Computed values

Within SevenNet-l3i5 (machine-learned potential), La2PtGa in Amm2, No. 38 is found to have a lowest optical phonon at the zone centre (negative if imaginary) of 54.59 cm⁻¹. Within rVV10, PbAt2 in P63mc, No. 186 (remark: doubtful: the cell may not be fully relaxed) is found to have a lowest optical phonon at the zone centre (negative if imaginary) of 15.54 cm⁻¹. Within PET-MAD-S 1.6 (machine-learned potential), ZnS in P3m1, No. 156 (-1% biaxial strain in the (10-10) plane) is found to have a lowest optical phonon at the zone centre (negative if imaginary) of 26.97 cm⁻¹. Within r2SCAN, Sc2Te2O6ClF in Pm, No. 6 is found to have a lowest optical phonon at the zone centre (negative if imaginary) of 50.75 cm⁻¹, a mean electronic relative permittivity of 3.442 and a long-wavelength refractive index (mean over directions) of 1.855. Within r2SCAN, Cd3Be2S3Te2 in I-4m2, No. 119 is found to have a lowest optical phonon at the zone centre (negative if imaginary) of 36.21 cm⁻¹. Within r2SCAN+D3(BJ), CuAgAl2C2O2Cl8 in P1 is found to have a lowest optical phonon at the zone centre (negative if imaginary) of 28.41 cm⁻¹. TiIrRhSn in I-4m2, No. 119 was studied in HSE06 (remark: doubtful: differences from other cells or methods may come from unequal k-meshes, smearings or other settings), where its lowest optical phonon at the zone centre (negative if imaginary) equals 119.3 cm⁻¹. Within HSE06, Ba2Al in I4/mmm, No. 139 is found to have a lowest optical phonon at the zone centre (negative if imaginary) of 61.88 cm⁻¹.